We ran r2SCAN meta-GGA on orthorhombic NiIn3 in Pnma and found that its conventional cell volume is 319.4 Å³ and its number of atoms in the cell is 16.
When tetragonal InTiPt6 in P4/mmm is calculated with HSE06 hybrid DFT, the conventional cell volume (Z = 1) is 123.9 Å³ and the volume per atom is 15.49 Å³.
When monoclinic GaAl2N2Sb in P2_1 is calculated with DFT (PBEsol), the conventional cell volume is 178.0 Å³ and the number of formula units Z is 2.
When delafossite CuInO2 in R-3m is calculated with AM05, the conventional cell volume (hexagonal axes, 12 atoms) is 167.4 Å³ and the volume per atom is 13.95 Å³.
When rhombohedral ScAu4ZnAl2 in R-3m is calculated with r2SCAN meta-GGA, the conventional cell volume (hexagonal axes) is 408.0 Å³ and the number of formula units Z is 3.
We ran MS-B86bl on MgIr2CoC in P4/mmm and found that its conventional cell volume (5 atoms) is 63.44 Å³ and its volume per atom is 12.69 Å³.
When orthorhombic LaTiO3 in Pnma is calculated with DFT-LDA, the conventional cell volume is 235.0 Å³ and the number of formula units Z is 4.
When trigonal PtRu2O6 in P-3m1 is calculated with r2SCAN meta-GGA, the conventional cell volume (27 atoms) is 297.8 Å³.